Computed values

When LaScTe6 (Pmmn) is calculated with r2SCAN+rVV10, for the best-conducting or the mean polarisation (remark: above a zero of ε1 at 3.00 eV that is too damped to count), the lowest plasmon resonance energy (max-conductivity or avg. polarization) is 15.98 eV.
When Ca2 S8 Tm5 (#139) is calculated with r2SCAN, for the best-conducting or the mean polarisation, the lowest plasmon resonance energy (max-conductivity or avg. polarization) is 1.87 eV.
When NbMoC (Fdd2) is calculated with r2SCAN+rVV10, for the best-conducting or the mean polarisation (remark: above a zero of ε1 at 1.61 eV that is too damped to count), the lowest plasmon resonance energy (max-conductivity or avg. polarization) is 23.31 eV.